Simulation summary

When CdCs2P2O7 [No. 62] is calculated with r2SCAN with independent particles and HSE06's gap, at 589 nm, the birefringence at 589 nm (if below the direct band gap) is 0.009 and the n at 589 nm (for ħω < direct E_g) is 1.60. When Rb2ZnO2 [I4/mmm] is calculated with r2SCAN+rVV10 with independent particles and HSE06's gap, at 589 nm, the birefringence at 589 nm (if below the direct band gap) is 0.204 and the n at 589 nm (for ħω < direct E_g) is 1.74.